Simulation summary

Q: What does r2SCAN give for BeV₄GeC₂ (space group P6̄m2, no. 187)?
A: The volume of the unit cell (8 atoms) is 89.36 Å³.

Q: What does HSE06 give for Mg₄Ba₄AsP₃O₂ (space group Amm2, no. 38)?
A: The volume of the unit cell (28 atoms) is 633.1 Å³ and the volume per atom is 22.61 Å³.

Q: What does PBEsol give for SnAlNb₆ (space group Pm3̄, no. 200)?
A: The unit cell volume is 140.5 Å³ and the number of formula units Z is 1.

Q: What does r2SCAN+rVV10 give for HfS₂ (space group Pnma, no. 62)?
A: The unit-cell volume (Z = 4) is 267.4 Å³.

Task: estimate the r2SCAN result for NbRuBa₂O₆ (space group Fm3̄m, no. 225).
Answer: unit cell volume 532.6 Å³ and number of formula units Z 4

Task: estimate the r2SCAN result for In₄Zr₅Hf (space group P4/mmm, no. 123).
Answer: volume of the conventional unit cell 222.5 Å³ and number of formula units Z 1

Task: estimate the PET-OMat-S+D3(BJ) (machine-learned potential) result for InYN₂ (space group R3̄m, no. 166).
Answer: cell volume (hexagonal axes, 24 atoms) 325.0 Å³

Task: estimate the HSE06 result for TlCs₂Cl₃ (space group Immm, no. 71).
Answer: volume of the unit cell 484.5 Å³ and number of formula units Z 2